r2SCAN gives Ag2BaS4Sn (space group I222) a high-frequency relative permittivity of 5.96, an ionic contribution to the dielectric constant of 6.08, a refraction index of 2.44, an optical anisotropy Δn of 0.222, a below-gap reflectance of 0.175 and an electronic polarisability of 30.2 Å³ per formula unit.